Calculated properties

According to G0W0@r²SCAN, before the exciton, ZnIn2SnO6 (space group No. 146) has a theoretical Eg (G0W0, no excitonic correction) of 3.32 eV. According to G0W0@r²SCAN, before the exciton, Mg2CdO3 (space group No. 164) has a theoretical Eg (G0W0, no excitonic correction) of 4.37 eV.